DFT results

## ScAu4 in C2/m
optB88-vdW results
density of states within about 0.4 eV of the Fermi level: 0.272 states/eV per atom

## Fr2KMnF6 in I4/mmm
r²SCAN+U results
site moments (Mn): 3.31 μB

## amorphous La₀.₅₈Hf₀.₄₂O₁.₀₄N₀.₄₅
r²SCAN+rVV10 results
remark: a learned potential made the glass
density: 7.440 g/cm³
Young's modulus: 99.9 GPa
mean coordination of the cations: 5.96
mean bond length: 2.340 Å
formation energy: -3.07 eV/atom

## VOCl in Pmmn
r²SCAN+U+rVV10 results
energy above hull: 0.0 meV/atom
density: 3.46 g/cm³
observed: density 3.44 g/cm³ (FeOCl type, 293 K, pycnometry)

## In₃Ag₂Co₂Sb₃ in P3m1, No. 156, at p = 2 GPa
r²SCAN results
volume: 20.8 Å³ per atom

## Mn₂VTe₄ in C2/m, No. 12
r²SCAN results
energy of formation: -0.53 eV per atom

## dolomite-type CaCoC₂O₆, Ca_{Co}[0] center, pure-element reservoirs, 40-atom supercell
HSE06 results
remark: doubtful: it includes the strain energy of another functional's geometry
defect formation energy: -3.37 eV

## Mg₂CoV₂O₈ in Cmce, No. 64
r²SCAN+U results
calculated band gap: 2.77 eV